DFT results

According to r²SCAN, La2Co5B4 (C2/m) has a net magnetization of 0.4 μB per atom.

According to r²SCAN, Rb2Ga2Sb2O7 (P-3m1) has a net magnetization of 0.0 μB per atom.

At the PBEsol+U level, Tl2MnSnSe4 (I-42m) shows a net magnetization of 0.0 μB per atom.

According to r²SCAN+rVV10, Yb3Cu2O4Br2 (I4/mmm) has a net magnetization of 0.1 μB per atom.